r2SCANh gives the lead yttrium tantalum oxide PbY8Ta3O21 [P1] a net magnetic moment per f.u. of 0.00 Bohr magnetons.
DFT-r2SCAN predicts that the strontium gallium selenide Sr2Ga2Se5 [Pna2_1] has a net magnetic moment of 0.00 μB/formula unit.